Calculated properties

## MnAl₄ in Cm, No. 8
DFT (r2SCAN) results
distance between the nearest manganese and aluminum atoms: 2.43 Å
shortest Al–Al bond length: 2.56 Å

## NdBi₂O₄I in P4/mmm, No. 123
DFT (r2SCAN) results
distance between the nearest bismuth and oxygen atoms: 2.25 Å
distance between the nearest neodymium and oxygen atoms: 2.47 Å
distance between the nearest bismuth and iodine atoms: 3.67 Å